Calculated properties

Task: estimate the r2SCAN meta-GGA result for Sr3Pd4Ga4 (space group I-43m).
Answer: elastic constant C11 130 GPa, elastic constant C12 49.3 GPa and elastic constant C44 25.5 GPa

Q: What does r2SCAN meta-GGA give for RuZn2Al (space group Immm)?
A: The average partial charge on ruthenium by Bader partitioning is -1.75 e, the average partial charge on zinc by Bader partitioning is 0.00 e and the average partial charge on aluminum by Bader partitioning is 1.76 e.

Task: estimate the r²SCAN+rVV10 result for K2NpSnSe4 (space group P2/m).
Answer: magnitude of the Np spin magnetic moment with spin-orbit coupling 2.96 μB

Task: estimate the r²SCAN+rVV10 result for NiTe2Se2 (space group C2/m).
Answer: principal component of the electric field gradient at the selenium site 32.5 ×10²¹ V/m² and η_Q(Se) 0.72

Q: What does HSE06 hybrid DFT give for Cs2U2O5F2 (space group C2/m)?
A: The largest sphere-integrated U moment magnitude is 0.80 μB.

Task: estimate the r²SCAN+rVV10 result for KAgPaSe3 (space group Cmcm).
Answer: highest spin moment in any atom-centred sphere 1.00 μB

Q: What does r2SCAN meta-GGA give for CeIrGeH (space group P-6m2)?
A: The DOS at E_F with SOC is 0.75 per eV per atom.

Task: estimate the r²SCAN+rVV10 result for Fmmm Cs2P3(111) on I-42d CuInSe2(101).
Answer: interfacial work of separation 0.454 J m-2, shortest interatomic distance across the interface 2.22 Å and dipole potential step across the interface -1.87 eV

Task: estimate the r2SCAN meta-GGA result for phosphorus substituting for silicon next to a silicon monovacancy in 3C-SiC (remark: P_Si–v_Si can rearrange into a lower defect).
Answer: acceptor ionization energy (0/-1) 1.53 eV

Q: What does r²SCAN+rVV10 give for Sb2PoSe2 (space group R3m)?
A: The electron effective mass for density of states calculations is 1.0 mₑ, the electron effective density of states (Nc) at 300 K is 2.5e+19 cm^-3, the energy offset of the second conduction band from the first is 0.40 eV, the m_h* is 0.23 mₑ, the effective mass of holes within the layers is 0.23 mₑ and the m_h* (DOS) is 1.1 mₑ.

Task: estimate the r2SCAN meta-GGA result for AgNO3 (space group R3c).
Answer: P_s 11.7 μC/cm2, ferroelectric switching barrier (upper bound) 3.5 meV per atom, upper bound to the double-well depth of the polar distortion 3.5 meV per atom, upper bound on the ideal switching field 6.2 MV/cm and energy of the nonpolar reference structure relative to the polar phase 3.5 meV per atom

Q: What does r2SCAN meta-GGA give for V8Mo4Cr (space group C2/m)?
A: The shortest V–Cr bond length is 2.52 Å, the shortest V–Mo bond length is 2.54 Å, the nearest-neighbour spacing d(Mo–Mo) is 2.57 Å and the nearest-neighbour spacing d(V–V) is 2.58 Å.

Task: estimate the r²SCAN+rVV10 result for GaRhSe3 (space group Pnma) (300 K).
Answer: size of cubic forces relative to harmonic forces in per cent for classical thermal motion 16, percent 4-phonon contribution to τ⁻¹ of heat-carrying phonons 5 and coherences' conductivity κ_C as a percentage of total lattice thermal conductivity 1

Task: estimate the r2SCAN meta-GGA result for Ni4CuZn5 (space group P4/mmm).
Answer: average QTAIM atomic volume of Ni 12.0 Å³, average QTAIM atomic volume of Cu 12.6 Å³ and average QTAIM atomic volume of Zn 11.4 Å³

Q: What does r2SCAN meta-GGA give for La3Ge2Cl (space group C2/m)?
A: The net magnetization is 0.0 Bohr magnetons per atom.

Task: estimate the strained cells' stresses (r²SCAN+rVV10) result for In2Sb4S9 (space group P-3c1).
Answer: P-wave modulus (AMSET input) 75 GPa

Task: estimate the HSE06 hybrid DFT result for HgAl2Cl8 (space group C2/c).
Answer: calculated minimum direct energy gap 3.95 eV, calculated E_gap with SO coupling 3.94 eV and calculated minimum direct band gap with spin-orbit coupling 3.94 eV

Task: estimate the HSE06+SOC result for ordered Mg0.5Zn0.5SiAs2 (space group I-4).
Answer: intrinsic S_aa(900 K) -351 uV/K and undoped c-axis Seebeck coefficient at 900 K -117 uV/K

Task: estimate the r²SCAN with HSE06 band edges result for a copper monovacancy in BaCu6Ge2S8 (space group Pbcm) (at (0.44, 0.59, 0.55), Wyckoff 8e, for the growth condition that minimizes the defect's E_f).
Answer: E_f(q = 0, E_F = E_VBM) 1.09 eV and E_f(q = -1, E_F = E_VBM) 1.18 eV

Q: What does r2SCAN meta-GGA give for CoFeN2 (space group P-4m2)?
A: The calculated band gap is 0.0 eV.

Q: What does r2SCAN meta-GGA give for a randomly mixed alloy of CuGa0.75Al0.25S2 (space group I-42d)?
A: The average volume per atom is 19 Å³ per atom.

Q: What does HSE06+D3 give for Al2SiTe (space group I-42d)?
A: The heat of formation is -0.1 eV/atom.

Task: estimate the HSE06 hybrid DFT result for indium substituting for cadmium in Cu2CdSiSe4 (space group Pmn21).
Answer: (+1/0) donor level above the valence band 1.39 eV, donor ionization energy (+1/0) 0.18 eV, acceptor ionization energy (0/-1) 1.44 eV and (0/-1) acceptor level below the conduction band 0.13 eV

Q: What does r2SCAN meta-GGA give for CeTi14Sn4TcO40 (space group P-1)?
A: The site magnetic moment (max.) is 1.65 μB and the ferromagnetic stabilization energy relative to the lowest competing magnetic order is -2 meV per magnetic atom.